Calculated properties

Q: What does DFT (r2SCAN) give for Ti3P-type Nb3Si (for T = 300 K) (remark: metallic, and in good metals electrons carry most of the heat; the lattice part leaves out scattering by electrons, so may be too high)?
A: The Wiedemann–Franz estimate of the electron thermal conductivity in PBEsol at 300 K is 6.6 W/m·K, the lattice contribution to the thermal conductivity parallel to a is 10 W/m·K, the κL,b is 10 W/m·K and the κL,c is 11 W/m·K.

Task: estimate the DFT (r2SCAN) result for B2Ce3N4 [Immm, #71].
Answer: electron occupation of the 5d subshell per cerium atom 1.6, mean energy of the filled cerium 5d states measured from the Fermi level -3.77 eV, electron occupation of the 4f subshell per cerium atom 1.1, mean energy of the filled cerium 4f states measured from the Fermi level -0.99 eV, electron occupation of the 2p subshell per boron atom 1.6 and mean energy of the filled boron 2p states measured from the Fermi level -4.89 eV

Q: What does HSEsol give for CoF2 [P42/mnm, #136]?
A: The compression modulus is 121 GPa.
In the lab, CoF2 (P42/mnm) shows a bulk modulus of 102 GPa.

Q: What does DFT (r2SCAN) give for La3Pd20Si6 [Fm-3m, #225]?
A: The nearest-neighbour bond length d(Pd–Si) is 2.44 Å and the nearest-neighbour bond length d(La–Pd) is 2.91 Å.